Simulation summary

* Co-Ga-Al compound Co3Ga2Al2 (space group R-3m): PBEsol+DMFT electronic heat capacity coefficient γ 19.971 mJ/(mol K²)
* MnFe3 (space group P63/mmc): r²SCAN energy above hull 164 meV/atom, cohesive energy 4.14 eV/atom, states at Fermi level 0.86 per eV per atom, unenhanced Sommerfeld coefficient 8.08 mJ/(mol K²), density 7.65 g/cm³